Q: What does HSE06 give for the Scᵢ defect in pretulite (scandium phosphate)?
A: The trap level Et − Ev (3+/2+) is 3.81 eV, the trap depth Ec − Et (3+/2+) is 2.88 eV, the trap level Et − Ev (2+/+) is 4.42 eV, the trap depth Ec − Et (2+/+) is 2.28 eV, the trap level Et − Ev (+/0) is 5.00 eV and the trap depth Ec − Et (+/0) is 1.70 eV.

Task: estimate the r2SCAN+rVV10 with HSE06 band edges result for Li on Ag's site in AgAuCl4 [C2/c].
Answer: trap level Et − Ev (+/0) 0.23 eV and trap depth Ec − Et (+/0) 1.55 eV

Q: What does HSE06 give for the F_Te defect in 3R-molybdenum ditelluride (3a (0, 0, 0.25))?
A: The trap level Et − Ev (+/0) is 0.61 eV and the trap depth Ec − Et (+/0) is 0.64 eV.

Q: What does r2SCAN with HSE06 band edges give for S vacancy in MgBeS2 [I-42d]?
A: The trap level Et − Ev (2+/+) is 2.11 eV, the trap depth Ec − Et (2+/+) is 2.07 eV, the trap level Et − Ev (+/0) is 2.50 eV and the trap depth Ec − Et (+/0) is 1.69 eV.

Q: What does r2SCAN give for a Hᵢ-N_O pair in MgO (magnesium oxide)?
A: The trap level Et − Ev (+/0) is 0.17 eV and the trap level Et − Ev (0/2-) is 5.51 eV.

Q: What does r2SCAN with HSE06 band edges give for the Al_Mg defect in MgHgS₂ [P3m1]?
A: The trap level Et − Ev (+/0) is 1.71 eV and the trap depth Ec − Et (+/0) is 0.02 eV.

Task: estimate the r2SCAN with HSE06 band edges result for the Wᵢ defect in zincblende GeSi.
Answer: trap level Et − Ev (+/0) 0.37 eV and trap depth Ec − Et (+/0) 0.73 eV

Q: What does HSE06 give for the Hfᵢ defect in BaHf₂O₅ [C2/m]?
A: The trap level Et − Ev (4+/3+) is 4.12 eV, the trap depth Ec − Et (4+/3+) is 0.99 eV, the trap level Et − Ev (3+/2+) is 4.21 eV and the trap depth Ec − Et (3+/2+) is 0.90 eV.

Task: estimate the r2SCAN with HSE06 band edges result for the F_S defect in Cu₂Ga₂Se₃S [C2].
Answer: trap level Et − Ev (+/-) 1.09 eV and trap depth Ec − Et (+/-) 0.45 eV

Task: estimate the DD-RSH-CAM result for the Hᵢ defect in zircon-type yttrium arsenate [I4₁/amd].
Answer: trap level Et − Ev (+/-) 5.65 eV and trap depth Ec − Et (+/-) 2.50 eV

Q: What does PBE0 give for an Oᵢ-Nb_Zr pair in monoclinic zirconium dioxide (remark: Nb_Zr–O_i(-3) is lower with its parts further apart; the host may rearrange around Nb_Zr–O_i(-3))?
A: The trap level Et − Ev (2-/3-) is 5.38 eV.

Q: What does HSE06 give for the C_O defect in A-type yttria (1a (0, 0, 0)) (remark: further charges may be stable)?
A: The trap level Et − Ev (+/-) is 2.85 eV, the trap depth Ec − Et (+/-) is 2.90 eV, the trap level Et − Ev (-/2-) is 3.50 eV and the trap depth Ec − Et (-/2-) is 2.25 eV.

Task: estimate the r2SCAN with HSE06 band edges result for the Biᵢ defect in CaBi₂O₄ [C2/c].
Answer: trap level Et − Ev (3+/2+) 2.02 eV, trap depth Ec − Et (3+/2+) 1.65 eV, trap level Et − Ev (-/3-) 3.16 eV and trap depth Ec − Et (-/3-) 0.51 eV

Q: What does HSE06 give for Al on Zn's site in MgZn2S3 [Imm2]?
A: The trap level Et − Ev (+/0) is 3.64 eV and the trap depth Ec − Et (+/0) is 0.05 eV.

Q: What does HSE06 give for the Va_Mg defect in MgCdSe₂ [P3m1]?
A: The trap level Et − Ev (2+/0) is 0.79 eV, the trap depth Ec − Et (2+/0) is 1.57 eV, the trap level Et − Ev (0/-) is 0.81 eV, the trap depth Ec − Et (0/-) is 1.55 eV, the trap level Et − Ev (-/2-) is 0.90 eV and the trap depth Ec − Et (-/2-) is 1.46 eV.

Q: What does r2SCAN with HSE06 band edges give for the Hᵢ defect in In₂MoO₆ [P4₂/mnm] (remark: further charges may be stable; Its formation energy is below zero at every Fermi level, so either the crystal takes up this defect in bulk, or a competing phase that would limit it isn't listed)?
A: The trap level Et − Ev (+/0) is 2.14 eV and the trap depth Ec − Et (+/0) is 0.18 eV.

Q: What does r2SCAN with HSE06 band edges give for the Y_Si defect in alpha-silicon nitride (Wyckoff site 6c, atomic coordinates 0.08, 0.51, 0)?
A: The trap level Et − Ev (0/-) is 1.77 eV and the trap depth Ec − Et (0/-) is 4.36 eV.

Q: What does PBE0 give for an Y_Hf-Lu_Hf pair in baddeleyite-type hafnia (remark: the host may rearrange around Lu_Hf–Y_Hf(+1))?
A: The trap level Et − Ev (+/0) is 0.68 eV.

Q: What does HSE06 give for Sr on Ag's site in AgInGeTe4 [I-4] (remark: further charges may be stable)?
A: The trap level Et − Ev (+/0) is 1.31 eV and the trap depth Ec − Et (+/0) is 0.04 eV.

Q: What does HSE06 give for the Nᵢ defect in Hf₂ON₂ [P1] (remark: further charges may be stable)?
A: The trap level Et − Ev (0/-) is 1.63 eV and the trap depth Ec − Et (0/-) is 1.52 eV.

Task: estimate the HSE06 result for C at the Dy position in Dy$_{2}$O$_{3}$ [No. 206] (crystallographic site 24d, x/a = 0.28, y/b = 0, z/c = 0.25) (remark: further charges may be stable; 4f levels left out).
Answer: trap level Et − Ev (+/-) 3.65 eV, trap depth Ec − Et (+/-) 1.83 eV, trap level Et − Ev (-/3-) 5.12 eV and trap depth Ec − Et (-/3-) 0.37 eV

Q: What does HSE06 give for the Li_Sr defect in Sr₂MgSb₂ [Cmc2₁] (4a (0, 0.03, 0))?
A: The trap level Et − Ev (0/-) is 0.05 eV and the trap depth Ec − Et (0/-) is 1.32 eV.

Q: What does DD-RSH-CAM give for the Ge_Zr defect in ZrGeO₄ (zirconium germanate) [I4₁/a]?
A: The trap level Et − Ev (4+/2+) is 1.98 eV, the trap depth Ec − Et (4+/2+) is 4.99 eV, the trap level Et − Ev (2+/0) is 1.99 eV, the trap depth Ec − Et (2+/0) is 4.98 eV, the trap level Et − Ev (0/2-) is 4.37 eV and the trap depth Ec − Et (0/2-) is 2.60 eV.

Q: What does HSE06 give for the N_O defect in RbBiCr₄O₁₄ [P2₁/c] (4e site (0.31, 0.1, 0.8)) (remark: further charges may be stable)?
A: The trap level Et − Ev (3+/2+) is 1.52 eV, the trap depth Ec − Et (3+/2+) is 1.91 eV, the trap level Et − Ev (2+/+) is 1.63 eV, the trap depth Ec − Et (2+/+) is 1.79 eV, the trap level Et − Ev (+/0) is 1.80 eV and the trap depth Ec − Et (+/0) is 1.63 eV.

Task: estimate the DD-RSH-CAM result for the Na_Ta defect in B-tantala [C2/c].
Answer: trap level Et − Ev (0/-) 2.27 eV, trap depth Ec − Et (0/-) 3.44 eV, trap level Et − Ev (3-/4-) 2.68 eV and trap depth Ec − Et (3-/4-) 3.02 eV

Task: estimate the HSE06 result for the Te_Ga defect in Ga₂TeSe₂ [I4₁md] (remark: From another starting structure this defect rearranged the whole cell, so a lower form exists, its energies are upper limits, and its levels may be wrong).
Answer: trap level Et − Ev (2+/+) 0.04 eV, trap depth Ec − Et (2+/+) 2.48 eV, trap level Et − Ev (+/0) 0.78 eV, trap depth Ec − Et (+/0) 1.75 eV, trap level Et − Ev (0/-) 0.99 eV and trap depth Ec − Et (0/-) 1.53 eV

Q: What does DD-RSH-CAM give for Cu on Ta's site in Tl3Cu3Ta2S8 [C2]?
A: The trap level Et − Ev (3-/4-) is 2.51 eV and the trap depth Ec − Et (3-/4-) is 0.59 eV.

Task: estimate the DD-RSH-CAM result for the Oᵢ defect in Dy(IO₃)₃ (dysprosium iodate) [P2₁/c] (remark: 4f levels left out).
Answer: trap level Et − Ev (3+/2+) 0.66 eV, trap depth Ec − Et (3+/2+) 5.66 eV, trap level Et − Ev (2+/0) 2.46 eV, trap depth Ec − Et (2+/0) 3.86 eV, trap level Et − Ev (0/-) 3.53 eV and trap depth Ec − Et (0/-) 2.79 eV

Q: What does HSE06 give for the Nb_Po defect in PoO₂ (polonium dioxide) [Fm-3m]?
A: The trap level Et − Ev (+/0) is 2.58 eV and the trap depth Ec − Et (+/0) is 0.00 eV.

Q: What does HSE06 give for Ti on Al's site in AlICl6 [P21]?
A: The trap level Et − Ev (+/-) is 1.61 eV and the trap depth Ec − Et (+/-) is 1.81 eV.

Q: What does r2SCAN with HSE06 band edges give for the Va_O defect in YAlO₃ (yttrium orthoaluminate) [Pnma] (Wyckoff site 4c, atomic coordinates 0.48, 0.25, 0.58) (remark: further charges may be stable)?
A: The trap level Et − Ev (-/2-) is 6.83 eV and the trap depth Ec − Et (-/2-) is 0.53 eV.

Task: estimate the HSE06 result for the F_Se defect in Bi₂Se₂S [Pnma] (Wyckoff site 4c, atomic coordinates 0.22, 0.25, 0.3).
Answer: trap level Et − Ev (+/0) 1.54 eV and trap depth Ec − Et (+/0) 0.00 eV